Calculated properties

Q: What does r²SCAN give for monoclinic Zn2TeF8 (space group No. 12)?
A: The bulk modulus B_0 is 71 GPa.

Q: What does r2SCAN+U give for monoclinic MgCoGe2O6 (space group No. 14)?
A: The energy above hull (E_hull) is 17 meV atom⁻¹ and the mass per unit volume is 4.73 g/cm3.

Q: What does PET-OMat-S (machine-learned potential) give for monoclinic YMn3Ga9 (space group No. 12) (+1.5% strain applied along the [001] axis)?
A: The E_strain is 1.090 meV atom⁻¹ and the uniaxial stress σ (positive in tension) is 1.503 GPa.

Task: estimate the r2SCAN+U result for trigonal NaTlNiF6 (space group No. 163).
Answer: average volume per atom 13.8 Å³/atom

Task: estimate the r²SCAN result for monoclinic LiAs (space group No. 14).
Answer: electron density-of-states effective mass 0.98 m0, effective density of states for electrons at T = 300 K 2.4e+19 cm^-3, spacing of the two lowest CBs 0.42 eV, hole effective mass m_p* 0.49 m0, valence-band density-of-states effective mass 1.3 m0 and hole effective density of states (Nv) at 300 K 3.7e+19 cm^-3

Q: What does HSE06 + SOC give for free carriers (electrons) in orthorhombic Ba2TeSe (space group No. 59)?
A: The Seebeck coefficient (1e+18 cm⁻³ doping, 900 K) is -633 μV K⁻¹, the Seebeck coefficient (1e+19 cm⁻³ doping, 900 K) is -435 μV K⁻¹, the Seebeck coefficient (1e+20 cm⁻³ doping, 900 K) is -242 μV K⁻¹ and the Seebeck coefficient (1e+21 cm⁻³ doping, 900 K) is -85 μV K⁻¹.

Q: What does r2SCAN+rVV10 give for Im-3m Ta(110) on R3c LiNbO3(11-20) (remark: this method failed a lab check: work of separation)?
A: The interfacial work of separation is 2.77 J/m^2.

Task: estimate the r2SCAN+rVV10 result for monoclinic LaBiSe3 (space group No. 11) (absolute temperature 300 K).
Answer: lattice thermal conductivity κ_L 1.3 W/mK, lattice thermal conductivity κ_pure of isotopically pure material 1.3 W/mK, κ_L at 100 nm grain size 1.0 W/mK, lattice heat diffusivity 0.94 mm²/s, constant-volume heat capacity 1.38 MJ/(m³ K) and anharmonic phonon linewidth as a percentage of phonon frequency (weighted by heat capacity) 3.1